Simulation summary

crystal & symmetry & theory & result \\
\hline
monoclinic Ba$_{6}$PTe$_{2}$Br$_{3}$ & C2/m & r2SCAN+rVV10 & unit cell volume 915.8 Å³; number of formula units Z 2 \\
hexagonal CaRh$_{6}$BeSi$_{3}$ & P$\bar{6}$m2 & r2SCAN & conventional cell volume 154.0 Å³; number of atoms in the cell 11; volume per atom 14.00 Å³ \\
orthorhombic PtAuCu$_{2}$Zn$_{4}$ & Pmmm & PBE & cell volume V 113.5 Å³; number of atoms in the cell 8 \\
monoclinic Ni$_{7}$PdAu$_{6}$Al$_{2}$ & C2 & PET-OMat-S (machine-learned potential) & volume of the unit cell 448.8 Å³; number of atoms in the cell 32 \\
tetragonal Hf$_{4}$CN & I4$_{1}$md & PET-OMat-S (machine-learned potential) & cell volume (Z = 4) 382.3 Å³ \\
trigonal WTaSe$_{2}$Te$_{2}$ & P3m1 & PBE+D3(BJ) & cell volume (Z = 1) 136.8 Å³ \\
orthorhombic BaPd$_{2}$Sb & Pmmn & r2SCAN+rVV10 & cell volume V 202.0 Å³; number of formula units Z 2; volume per atom 25.25 Å³ \\
CeCo3B2 & P6/mmm & r2SCAN & unit cell volume 65.88 Å³; number of atoms in the cell 6 \\
cubic NaCaBi & F$\bar{4}$3m & PET-OMat-S+D3(BJ) (machine-learned potential) & volume of the unit cell 405.7 Å³; number of atoms in the cell 12 \\
orthorhombic YAgSe$_{2}$ & P2$_{1}$2$_{1}$2$_{1}$ & r2SCAN & unit cell volume 398.7 Å³; number of formula units Z 4 \\
orthorhombic KAlSiTe$_{4}$ & I222 & r2SCAN+rVV10 & unit-cell volume 492.8 Å³; number of atoms in the cell 14 \\
C15 HfW$_{2}$ & - & PBEsol & unit cell volume 429.1 Å³; number of atoms in the cell 24 \\
Ca3AgGa2 & P4/mmm & r2SCAN & unit cell volume (Z = 1) 147.2 Å³ \\
Pt3Ga4Ge2 & I4/mmm & r2SCAN & cell volume 318.6 Å³; number of formula units Z 2 \\
wurtzite InP & P6$_{3}$mc & r2SCAN & cell volume V (Z = 2) 103.0 Å³ \\
rhombohedral InCrO$_{3}$ & R$\bar{3}$ & r2SCAN & unit-cell volume (hexagonal axes, Z = 6) 335.4 Å³; volume per atom 11.18 Å³ \\
K3Cu3Nb2S8 & C2/c & r2SCAN+rVV10 & conventional cell volume 1556 Å³; number of atoms in the cell 64 \\
orthorhombic TaSbO$_{5}$ & Cmmm & SevenNet-l3i5 (machine-learned potential) & cell volume V 395.3 Å³; number of atoms in the cell 28 \\
monoclinic BaSr$_{3}$Ga & C2/m & r2SCAN & volume of the conventional unit cell 922.2 Å³; number of atoms in the cell 20 \\
monoclinic Al$_{3}$GaO$_{6}$ & Cm & PBEsol & unit cell volume 195.3 Å³; number of formula units Z 2; volume per atom 9.764 Å³ \\
Ta4CrRh & P2/m & PBEsol & conventional cell volume (6 atoms) 95.68 Å³; volume per atom 15.95 Å³ \\
orthorhombic CaBiO$_{2}$I & Amm2 & r2SCAN+rVV10 & unit cell volume 224.1 Å³; number of atoms in the cell 10 \\
monoclinic Pt$_{3}$Cu$_{2}$Ga & P2/m & MACE-MPA-0 (machine-learned potential) & unit-cell volume 84.82 Å³; number of atoms in the cell 6; volume per atom 14.14 Å³ \\
orthorhombic Zr$_{2}$Al$_{3}$ & Fdd2 & r2SCAN & volume of the conventional unit cell 744.8 Å³; number of formula units Z 8 \\
B4NP3 & P3m1 & r2SCAN & conventional cell volume 82.32 Å³; number of atoms in the cell 8 \\
CaMgSiO$_{4}$ olivine & - & HSE06 & cell volume 341.3 Å³; number of atoms in the cell 28; volume per atom 12.19 Å³ \\
cubic Ca$_{3}$CdO & Pm$\bar{3}$m & r2SCAN+rVV10 & unit cell volume (5 atoms) 114.0 Å³ \\
Zr2WSe7 & P21/m & r2SCAN+rVV10 & cell volume 1445 Å³; number of atoms in the cell 60; volume per atom 24.09 Å³ \\
monoclinic BiSbSeTe$_{2}$ & C2/m & PET-MAD-S 1.6+D3(BJ) (machine-learned potential) & conventional cell volume 634.5 Å³; number of atoms in the cell 20 \\
tetragonal Y$_{2}$Mn$_{3}$OsSi$_{4}$ & P$\bar{4}$m2 & PBEsol & unit cell volume 155.1 Å³; number of formula units Z 1 \\
Rb2CaCl2I2 & I4/mmm & LAK & volume of the conventional unit cell 534.1 Å³; number of formula units Z 2 \\
CdAlAsSe & R3m & r2SCAN & unit cell volume (hexagonal axes, Z = 3) 304.9 Å³ \\